DFT results

## ZnO (zinc oxide), Cu_Zn-Sn_Zn pair
HSE06 results
remark: shallow levels aren't counted
highest stable charge: 2 e
lowest stable charge: 1 e

## HfSiO4 (I41/amd), Al on Si's site next to P on Si's site
HSE06 results
remark: shallow levels aren't counted
highest stable charge: 1 e

## theta-alumina, Mg_Al-Si_Al pair
HSE06 results
remark: shallow levels aren't counted
highest stable charge: 1 e
lowest stable charge: -2 e

## InP (indium phosphide), O_P
HSE06 results
remark: shallow levels aren't counted
highest stable charge: 1 e
lowest stable charge: 0 e

## beta-gallium oxide, Fe_Ga-Ge_Ga pair
HSE06 results
remark: shallow levels aren't counted
highest stable charge: 2 e
lowest stable charge: 0 e

## InGaZnO4 (P2/m), Al on Zn's site next to Li on Zn's site, an ordered alloy
HSE06 results
remark: shallow levels aren't counted
highest stable charge: 1 e
lowest stable charge: 0 e

## hexagonal lanthanum oxide, V_O-H_i pair
HSE06 results
remark: shallow levels aren't counted
highest stable charge: 3 e
lowest stable charge: -3 e

## ZnSe (zinc selenide), V_Zn-H_i pair
HSE06 results
remark: the host may rearrange around v_Zn–H_i(+1); shallow levels aren't counted
highest stable charge: 1 e

## ZnTe (zinc telluride), P_Te-V_Zn pair
HSE06 results
remark: the host may rearrange around P_Te–v_Zn(+1); P_Te–v_Zn can rearrange into a lower defect; shallow levels aren't counted
highest stable charge: 1 e

## AlN (aluminum nitride), C_N
HSE06 results
remark: C_N(+5) may not be converged; shallow levels aren't counted
highest stable charge: 5 e

## hexagonal boron nitride, V_B-H_i pair
HSE06 results
remark: shallow levels aren't counted
highest stable charge: 0 e
lowest stable charge: -2 e

## Si (silicon), Al_Si-Al_Si pair
HSE06 results
remark: shallow levels aren't counted
highest stable charge: 0 e
lowest stable charge: -2 e